r2SCAN+U+rVV10 run on Fe2TcBr8 in C2/m, #12 finished: hole effective mass at 24° from the normal to the ab plane = 4.3 m_0, effective hole mass m_h parallel to [101] = 20 m_0, m_h* along b = 23 m_0
r²SCAN run on Rb2NbO3F in I4mm, #107 finished: basal-plane hole effective mass = 1.1 m_0
r2SCAN+rVV10 run on C5H5CuIN3O2 in P2_1/c, #14 finished: a-axis hole effective mass = 0.39 m_0, m_h* along b = 2.1 m_0
r2SCAN+rVV10 run on Rb4CuAuP2 in C2/m, #12 finished: m_h* (9° from a) = 2.3 m_0, m_h* along b = 2.4 m_0, hole effective mass at 9° from the normal to the ab plane = 2.9 m_0
r²SCAN run on FrAgGeO3 in C2/m, #12 finished: m_h* along b = 0.45 m_0, hole effective mass at 4° from the normal to the ab plane = 4.8 m_0, m_h* (4° from a) = 17 m_0
r2SCAN+rVV10 run on Cs2OsBr5Cl in I4mm, #107 finished: basal-plane hole effective mass = 1.7 m_0
r²SCAN run on Li3GdP2 in P-3m1 finished: basal-plane hole effective mass = 1.4 m_0, m_h* (∥ c) = 0.20 m_0
r²SCAN run on Na2LiSc3Se6 in C2/m, #12 finished: m_h* along b = 0.41 m_0, a-axis hole effective mass = 0.42 m_0, out-of-plane hole effective mass (⊥ ab) = 4.1 m_0
r²SCAN run on SrGa2(SeO3)4 in P-1, #2 finished: hole effective mass at 3° from [1−10] = 5.3 m_0, hole effective mass at 13° from [111] = 16 m_0, hole effective mass at 24° from [11−1] = 46 m_0
r²SCAN run on NaBa4Al2B8O18Br3 in P4_2nm, #102 finished: m_h* (∥ c) = 0.32 m_0
r2SCAN+rVV10 run on Cs2HfIBr5 in I4mm, #107 finished: basal-plane hole effective mass = 1.7 m_0, m_h* (∥ c) = 0.77 m_0
r2SCAN+rVV10 run on C8H10Cu2F4N4O2 in P2_1/c, #14 finished: a-axis hole effective mass = 2.3 m_0
r2SCAN+U run on CsFeCr2O8 in C2/m, #12 finished: m_h* along b = 2.1 m_0, a-axis hole effective mass = 3.4 m_0
r2SCAN+rVV10 run on GeSbTe3 in R-3, #148 finished: basal-plane hole effective mass = 0.49 m_0, m_h* (∥ c) = 0.39 m_0
r2SCAN+U+rVV10 run on CoO2 in C2/m, #12 finished: hole effective mass at 20° from the normal to the ab plane = 1.6 m_0, m_h* along b = 2.3 m_0, m_h* (20° from a) = 2.5 m_0
r2SCAN+rVV10 run on FrCu2BrCl2 in P2_1/m, #11 finished: hole effective mass at 4 degrees from the direction perpendicular to the bc plane = 4.5 m_0, m_h* along b = 4.8 m_0, hole effective mass at 4° from the c axis = 8.7 m_0
r²SCAN run on CaCu2F8 in I422, #97 finished: basal-plane hole effective mass = 5.1 m_0, m_h* (∥ c) = 36 m_0
r2SCAN+rVV10 run on Cs6Br2Cl3F in C2/m, #12 finished: m_h* along b = 4.6 m_0, hole effective mass at 9° from the c axis = 5.3 m_0, hole effective mass at 9 degrees from the direction perpendicular to the bc plane = 12 m_0
r2SCAN+rVV10 run on Sc2Se5O13 in P-1, #2 finished: hole effective mass at 9° from [101] = 1.1 m_0, hole effective mass at 9° from [1−10] = 3.7 m_0, hole effective mass at 12° from [11−1] = 6.2 m_0
r2SCAN+U+rVV10 run on Mg3NiCl8 in R-3m, #166 finished: basal-plane hole effective mass = 2.2 m_0, m_h* (∥ c) = 2.3 m_0
r²SCAN run on Cs3NbF8 in P6_3mc, #186 finished: m_h* (∥ c) = 4.7 m_0
r2SCAN+rVV10 run on AsPSe4 in C2/c, #15 finished: m_h* (4° from a) = 0.40 m_0, m_h* along b = 0.79 m_0, hole effective mass at 4° from the normal to the ab plane = 1.2 m_0
r²SCAN run on monoclinic LaPO4 finished: m_h* along b = 2.1 m_0, m_h* (8° from a) = 5.7 m_0, hole effective mass at 8° from the normal to the ab plane = 6.8 m_0
r²SCAN run on Li2CeSe2S in Cmmm, #65 finished: a-axis hole effective mass = 0.47 m_0, m_h* along b = 0.80 m_0, m_h* (∥ c) = 2.7 m_0
r2SCAN+U run on Li7Co5O12 in P-1, #2 finished: hole effective mass at 3° from [1−10] = 3.6 m_0, hole effective mass at 3° from [110] = 4.2 m_0, out-of-plane hole effective mass (⊥ ab) = 18 m_0
r2SCAN+rVV10 run on K2AuAsS4 in P2_1/m, #11 finished: m_h* along b = 0.43 m_0, a-axis hole effective mass = 2.7 m_0
r²SCAN run on Li2MgPd3O8 in R-3m, #166 finished: basal-plane hole effective mass = 4.8 m_0, m_h* (∥ c) = 3.2 m_0
r²SCAN run on CaGa2O(BO3)2 in R32, #155 finished: basal-plane hole effective mass = 41 m_0, m_h* (∥ c) = 12 m_0
r2SCAN+rVV10 run on Pu2Cl5 in C2/c, #15 finished: hole effective mass at 10° from [10−1] = 28 m_0, hole effective mass at 28° from [101] = 39 m_0
r²SCAN run on K2LiGa3F12 in R-3m, #166 finished: basal-plane hole effective mass = 13 m_0, m_h* (∥ c) = 5.2 m_0
r2SCAN+rVV10 run on TiNbO4(OH) in Pnma finished: m_h* along b = 3.3 m_0, a-axis hole effective mass = 7.5 m_0, m_h* (∥ c) = 13 m_0
r2SCAN+rVV10 run on K2GaAlTe4 in I-4, #82 finished: basal-plane hole effective mass = 0.80 m_0, m_h* (∥ c) = 0.34 m_0